DFT results

At the r²SCAN+U level, MgFeVO4 [P4_1, No. 76] shows a field gradient Vzz (Mg) of 0.168 ×10²¹ V/m², a field gradient's asymmetry (Mg) of 0.75, a quadrupole coupling size (Mg) of 0.810 MHz, a highest NQR line (Mg) of 0.223 MHz, a field gradient Vzz (Fe) of 1.31 ×10²¹ V/m² and a field gradient's asymmetry (Fe) of 0.74. According to r²SCAN+U, GaZrMoO6 [P42nm] has a field gradient Vzz (Ga) of 3.03 ×10²¹ V/m², a field gradient's asymmetry (Ga) of 0.89, a quadrupole coupling size (Ga) of 12.5 MHz, a highest NQR line (Ga) of 7.05 MHz, a field gradient Vzz (Zr) of 8.75 ×10²¹ V/m² and a field gradient's asymmetry (Zr) of 0.57. According to r2SCAN meta-GGA, Ti4WBi2 [I4/mcm, No. 140] has a field gradient Vzz (Ti) of 2.34 ×10²¹ V/m², a field gradient's asymmetry (Ti) of 0.55, a quadrupole coupling size (Ti) of 14.0 MHz, a highest NQR line (Ti) of 2.90 MHz, a field gradient Vzz (W) of 1.44 ×10²¹ V/m² and a field gradient's asymmetry (W) of 0.00. According to r2SCAN meta-GGA, Hf2CuBi [P21/m] has a field gradient Vzz (Cu) of -5.13 ×10²¹ V/m², a field gradient's asymmetry (Cu) of 0.00, a quadrupole coupling size (Cu) of 27.3 MHz, a highest NQR line (Cu) of 13.7 MHz, a field gradient Vzz (Bi) of -10.1 ×10²¹ V/m² and a field gradient's asymmetry (Bi) of 0.79. According to r²SCAN+U, CrTiSnO6 [P4_2nm, No. 102] has a field gradient Vzz (Cr) of -8.61 ×10²¹ V/m², a field gradient's asymmetry (Cr) of 0.48, a quadrupole coupling size (Cr) of 31.2 MHz, a highest NQR line (Cr) of 16.2 MHz, a field gradient Vzz (Ti) of 3.01 ×10²¹ V/m² and a field gradient's asymmetry (Ti) of 0.29. According to r2SCAN meta-GGA, Y2Ga [Pnma, No. 62] has a field gradient Vzz (Ga) of -1.35 ×10²¹ V/m², a field gradient's asymmetry (Ga) of 0.18, a quadrupole coupling size (Ga) of 5.59 MHz and a highest NQR line (Ga) of 2.81 MHz. According to r2SCAN meta-GGA, Ti6Co2Ni [Fmmm] has a field gradient Vzz (Co) of -2.05 ×10²¹ V/m², a field gradient's asymmetry (Co) of 0.10, a quadrupole coupling size (Co) of 20.9 MHz, a highest NQR line (Co) of 4.47 MHz, a field gradient Vzz (Ni) of 0.38 ×10²¹ V/m² and a field gradient's asymmetry (Ni) of 0.62. At the r2SCAN meta-GGA level, Nb4NiGe [P4/mcc, No. 124] shows a field gradient Vzz (Nb) of 3.61 ×10²¹ V/m², a field gradient's asymmetry (Nb) of 0.06, a quadrupole coupling size (Nb) of 27.9 MHz, a highest NQR line (Nb) of 4.65 MHz, a field gradient Vzz (Ni) of 5.43 ×10²¹ V/m² and a field gradient's asymmetry (Ni) of 0.00. According to r²SCAN+rVV10, C2H8Cl6CuNZr [P2_1/c, No. 14] has a field gradient Vzz (N) of 1.34 ×10²¹ V/m², a field gradient's asymmetry (N) of 0.95, a quadrupole coupling size (N) of 0.662 MHz, a highest NQR line (N) of 0.654 MHz, a field gradient Vzz (Cu) of -2.02 ×10²¹ V/m² and a field gradient's asymmetry (Cu) of 0.77. At the r2SCAN meta-GGA level, LaMg2PtGe [I4mm, No. 107] shows a field gradient Vzz (La) of 13.0 ×10²¹ V/m², a field gradient's asymmetry (La) of 0.00, a quadrupole coupling size (La) of 64.9 MHz, a highest NQR line (La) of 13.9 MHz, a field gradient Vzz (Mg) of 0.96 ×10²¹ V/m² and a field gradient's asymmetry (Mg) of 0.36. At the r2SCAN meta-GGA level, LaEuH5 [I4_1md, No. 109] shows a field gradient Vzz (La) of -3.57 ×10²¹ V/m², a field gradient's asymmetry (La) of 0.21, a quadrupole coupling size (La) of 17.8 MHz, a highest NQR line (La) of 3.79 MHz, a field gradient Vzz (Eu) of 0.88 ×10²¹ V/m² and a field gradient's asymmetry (Eu) of 0.82. At the r²SCAN+U+rVV10 level, Rb3MnCl7 [P4/mbm, No. 127] shows a field gradient Vzz (Mn) of -1.39 ×10²¹ V/m², a field gradient's asymmetry (Mn) of 0.22, a quadrupole coupling size (Mn) of 11.1 MHz and a highest NQR line (Mn) of 3.31 MHz.